O11Pd4Sr4 (Pm) / r2SCAN shifted to the HSE06 gap / refractive index at 589 nm approximately along c* 4.34 / refractive index at 589 nm for light polarized along b 4.17 / real part of the refractive index at 589 nm with the electric field 6° off the a axis 4.58
C18H9BO3 (C2/c) / r2SCAN+rVV10 shifted to the HSE06 gap / n(589 nm) at 22° from c 1.56 / refractive index at 589 nm for light polarized along b 2.28 / real part of the refractive index at 589 nm with the electric field 42° off the a axis 2.29